First-principles data

r2SCAN+rVV10 run on Fr2PdP (Amm2) finished: cell volume V = 569.8 Å³, number of atoms in the cell = 16, volume per atom = 35.61 Å³
r²SCAN run on Ta2WC3 (P-3m1, #164) finished: volume of the conventional unit cell (6 atoms) = 65.36 Å³
revTPSS run on WMo7N8 (P3m1) finished: unit cell volume = 160.8 Å³, number of formula units Z = 1, volume per atom = 10.05 Å³
MACE-MPA-0+D3(BJ) (machine-learned potential) run on Hf2ZrS3Se3 (Cm, #8) finished: cell volume = 409.7 Å³, number of atoms in the cell = 18